DFT results

Compound & Symmetry & Method & Electron effective mass m* [m_e] \\
\hline
KYPuCl$_6$ & No. 163 & r2SCAN+rVV10 & 3.30 \\
BiFeO3 & R3m & r2SCAN+U & 2.20 \\
EuAl$_2$Te$_4$ & No. 125 & r2SCAN+rVV10 & 0.29 \\
CaMgAgAlS$_4$ & No. 82 & r2SCAN & 0.28 \\
Li$_5$PTe & No. 123 & PBEsol & 0.43 \\
Rb$_2$CaCd$_2$O$_4$ & No. 12 & r2SCAN & 0.46 \\
Cs$_2$Sn$_2$Se$_2$S & No. 12 & r2SCAN+rVV10 & 1.70 \\
CsInSnCl$_6$ & No. 149 & r2SCAN+rVV10 & 1.40 \\